- KTl$_{2}$InF$_{4}$ in Pm: DFT-PBEsol calculated bandgap 2.08 eV
- ZnIn$_{2}$Se$_{3}$S in P1, conduction-band electrons: r2SCAN + SOC Seebeck coefficient (1e+18 cm⁻³ doping, 300 K) -266 μV/K, Seebeck coefficient (1e+19 cm⁻³ doping, 300 K) -102 μV/K, Seebeck coefficient (1e+20 cm⁻³ doping, 300 K) -28 μV/K
- AgCu in P4/mmm: DFT-r2SCAN formation energy per atom 0.12 eV per atom
- Li4NiTaO6 in C2: r2SCAN+U energy above the ground-state hull 31 meV per atom, density 5.64 g/cm³, ΔH$_{f}$ (incl. SOC) -2.329 eV per atom